| crystal | symmetry | method | result |
|---|---|---|---|
| CoIr7 | Fm-3m, No. 225 | DFT (r2SCAN) | volume of the unit cell (32 atoms) 446.4 Å³ |
| SnGe | P2/c, No. 13 | PET-OMAD-S (machine-learned potential) | volume of the unit cell (4 atoms) 90.52 Å³; volume per atom 22.63 Å³ |